DFT results

r²SCAN run on a-SiO2/a-HfO2 interface with UO_x interlayer (remark: a learned potential made the glass) finished: increase in stack thickness = 4.17 Å, (E − E_crystalline oxide) per cation = 0.264 eV
r²SCAN run on a-SiO2/a-HfO2 interface with W–Ti oxide interlayer (cation ratio 75:25) (remark: a learned potential made the glass) finished: increase in stack thickness = 3.91 Å, (E − E_crystalline oxide) per cation = 0.129 eV